Calculated properties

DFT (r2SCAN) predicts that Li$_2$AlSi$_3$ [P-4m2] has a magnetic moment per formula unit of 0.00 μB. DFT (r2SCAN) predicts that triiron aluminide (Fe$_3$Al) [Fm-3m] has a net moment of 7.42 μB/formula unit. r²SCAN+rVV10 gives Ba$_2$TaSbO$_6$ [Fm-3m] a total spin moment of 0.00 μB/formula unit. DFT (r2SCAN) predicts that KAlS2 [I4/mcm] has a magnetic moment of 0.00 μB/formula unit. HSE06+D3 predicts that MgNbTe$_2$Cl [P3m1] has a magnetic moment of 0.00 μB per formula unit. PBE+U gives Ni$_2$In$_2$O$_5$ [Cmc2$_1$] (remark: another spin order may be lower) a total moment μ$_{tot}$ of 4.00 μB per formula unit. r²SCAN+D4 predicts that (SCl$_3$)(SO$_3$Cl) [P3m1] has a net magnetic moment of 0.00 μB/formula unit. r²SCAN+rVV10 predicts that potassium aurate (KAuO$_2$) [Immm] has a magnetic moment per formula unit of 0.00 μB. DFT (r2SCAN) predicts that La$_6$VN [P2$_1$/m] has a net magnetic moment of 0.01 μB/formula unit. r²SCAN+rVV10 gives Ra$_2$YBiO$_6$ [Fm-3m] a total moment μ$_{tot}$ of 0.00 μB per formula unit. r²SCAN+U gives K$_4$Ni$_3$Mn$_5$O$_{18}$ [P1] (remark: the magnetic order is undecided) a magnetic moment of 3.0 μB/formula unit. r²SCAN+rVV10 gives Y(OH)$_3$·H$_2$O [Pc] a total spin moment of 0.00 μB per formula unit. DFT (LDA) gives CoPd2Zn [P4mm] (remark: another spin order may be lower) a net moment of 1.70 μB/formula unit. DFT (PBEsol) predicts that B2 NdHg has a net moment per formula unit of 3.75 μB. DFT (PBEsol) gives Rh3Cd2Sn [P-3m1] a net magnetic moment per f.u. of 0.00 μ_B. DFT (r2SCAN) gives W$_4$GeSi$_7$ [P4mm] a magnetic moment of 0.00 μB per formula unit.